DFT results

* ThCr2Si2-type NdCo₂P₂: r²SCAN enthalpy of formation -0.99 eV/atom
* Ca₃Ag₅F₁₂ (P-62m): r²SCAN magnetization 0.041 T, P(E_F) -85 %
* K3DyV2O8 (P-3m1): r²SCAN (remark: has imaginary modes) minimum phonon frequency (negative if imaginary) -52 1/cm, ω_max 1011 1/cm, frequency of the uppermost LO branch as q → 0 1011 1/cm
* (116) Mo₂Tc surface (I4/mmm): r2SCAN+rVV10 surface energy per unit area 3.35 J m-2
* open-framework elemental silicon (Si24), at 600 kelvin: r²SCAN phonon frequency below which 50% of the heat is carried 90 1/cm, phonon frequency below which 90% of the heat is carried 196 1/cm
* TiSnSb (Fddd), migration of the tin vacancy, path: the easiest: r2SCAN on a learned potential's paths migration energy ΔE_m 0.61 eV
* ZnAlSbTe (Pmn21), wavelength: 248: HSE index of refraction at λ = 248 nm (HSE06) 2.95, HSE06 birefringence at 248 nm 0.032
* ordered MgSnAs₁.₅P₀.₅ (C2): r2SCAN+rVV10 energy spacing of the two uppermost valence bands 0.04 eV